DFT results

Compound; Symmetry; Theory; Remark; Result
orthorhombic BiMnO3 (bismuth manganite); Pnma; r2SCAN+U; -; total magnetic moment 4.0 μB per formula unit
beta-sodium ferrite; -; MS2; in its own antiferromagnetic order; total spin moment 0.00 μB per formula unit
rhombohedral Mg2V5B12; R-3m; DFT-r2SCAN; -; total magnetic moment per formula unit 0.00 μB
monoclinic SrWN3; P21/c; DFT-r2SCAN; -; total spin moment 0.00 μB/formula unit
cubic Ni3Fe; Fm-3m; DFT (LDA); another spin order may be lower; magnetic moment per formula unit 4.33 μB
orthorhombic Nb2VSiC; Cmcm; DFT-r2SCAN; -; magnetic moment 0.00 μB per formula unit
orthorhombic CrP (chromium phosphide); Pnma; DFT-r2SCAN; -; total magnetic moment per formula unit 0.00 μB
HfFe6Ge6; P6/mmm; DFT (LDA); other calculations of this phase find no net moment; net magnetic moment 8.05 μB/formula unit
Pd3AuS4; P2/m; DFT-r2SCAN; -; magnetic moment per formula unit 0.00 μB
orthorhombic Fe3GaO6; Ima2; r2SCAN+U; -; total magnetic moment 10.0 μB/formula unit
Ba2(O2)Cl2; C2/m; vdW-DF-cx; -; net magnetic moment per f.u. 0.00 μ_B
Ba12Lu23AuO48; P1; DFT-r2SCAN; -; total magnetic moment 0.00 μB per formula unit
tetragonal Ba2Mn3FeGe4; P42/nnm; DFT-r2SCAN; -; total magnetic moment per formula unit 0.00 μB
Tl4SiS4; Cc; HSEsol; -; net moment 0.00 μB/formula unit
orthorhombic MnIr2; Cmcm; DFT-r2SCAN; -; magnetic moment 0.00 μB per formula unit
monoclinic GdNiO2; C2/m; DFT-HSE06; -; total magnetic moment 0.00 μB per formula unit
NbVF6; P-1; r2SCAN+U; -; total magnetic moment 4.0 μB per formula unit
MnAu2Ag6; C2/m; DFT-r2SCAN; another spin order may be lower; magnetic moment 4.45 μB per formula unit
Ba24Ge7O36(PO4); I-4m2; r2SCANh; -; total magnetic moment per formula unit 0.00 μB
monoclinic W3S11; P21/m; r2SCAN+rVV10; -; total spin moment 0.00 μB per formula unit
cubic HfMo2O5; Pm-3n; DFT-r2SCAN; the magnetic order is undecided; net moment per formula unit 1.15 μB
rhombohedral NiCo2TeO6; R3; r2SCAN+U; -; total magnetic moment 0.00 μB per formula unit
rhombohedral Li4Ni3WO8; R-3m; PBE+U; another spin order may be lower; total magnetic moment 6.00 μB/formula unit
monoclinic RuRhCr2P4; Pm; DFT-PBEsol; not the ground state; total magnetic moment 1.64 μB/formula unit